We ran r2SCAN on intermetallic CaPd₂Pt₃ in P6/mmm and found that its unit cell volume (Z = 1) is 108.0 Å³.
When ordered Cd₀.₅Zn₀.₅WO₄ in P2 is calculated with LDA, the unit cell volume is 135.8 Å³ and the number of atoms in the cell is 12.
We ran vdW-DF3-opt2 on ruthenium telluride (RuTe₅) in Cmmm and found that its unit cell volume is 338.2 Å³ and its number of formula units Z is 2.
We ran r2SCAN on lead bismuth iridium oxide (Pb₂BiIrO₈) in Cmmm and found that its unit cell volume (24 atoms) is 330.5 Å³.
When Al₂NP in R3m is calculated with MS2, the unit cell volume (hexagonal axes, Z = 3) is 180.8 Å³.
When Rb₃Cr₃Se₂S₄ in P1 is calculated with r2SCAN, the unit cell volume is 272.8 Å³ and the number of atoms in the cell is 12.
We ran r2SCAN+rVV10 on Sc2PtSn in Fm-3m and found that its unit cell volume (16 atoms) is 317.8 Å³.
We ran SevenNet-0 (machine-learned potential) on δ-TiH2 in Fm-3m and found that its unit cell volume is 86.54 Å³ and its number of formula units Z is 4.
We ran AM05 on intermetallic Ir₂InAl in P4/mmm and found that its unit cell volume is 59.71 Å³, its number of formula units Z is 1 and its volume per atom is 14.93 Å³.
When ZrSi₂C₃ in P6₃mc is calculated with PET-MAD-S 1.6 (machine-learned potential), the unit cell volume is 147.6 Å³ and the number of formula units Z is 2.
When intermetallic Ti₆Re₅Sn in Immm is calculated with r2SCAN, the unit cell volume is 372.5 Å³ and the number of formula units Z is 2.
When Al₇Sb₅As₂ in R3m is calculated with r2SCAN, the unit cell volume (hexagonal axes) is 1159 Å³ and the number of atoms in the cell is 42.